Calculated properties

According to r²SCAN, lutetium orthoniobate (C2/m, monoclinic) (600 K) has an isochoric heat capacity of 2.59 MJ/(m³ K).